First-principles data

## K2 Mg1 O4 Sn1 in I-4
r²SCAN shifted to the HSE06 gap results
refractive index at long wavelengths: 1.68
electronic permittivity: 2.82
refractive index at 589 nm: 1.71
birefringence at long wavelengths: 0.018
birefringence at 589 nm: 0.017
Abbe number: 31